DFT results

NbPtSn (F$\bar{4}$3m) was studied in DFT-r2SCAN, where its total magnetic moment per formula unit equals 1.0 μB.